First-principles data

Within LDA, TaSi$_4$C$_5$ (R3m, No. 160) is found to have a unit cell volume (hexagonal axes, Z = 3) of 328.2 Å³. Within r²SCAN+rVV10, Ta$_2$S (P4/nmm, No. 129) is found to have a unit cell volume of 101.4 Å³ and a number of atoms in the cell of 6. Within r²SCAN+rVV10, Ti$_2$VSiP$_5$ (P2$_1$2$_1$2$_1$, No. 19) is found to have a unit cell volume of 493.6 Å³, a number of atoms in the cell of 36 and a volume per atom of 13.71 Å³. Within r²SCAN+rVV10, InSbSe (Pbam, No. 55) is found to have a unit cell volume (Z = 8) of 726.5 Å³ and a volume per atom of 30.27 Å³.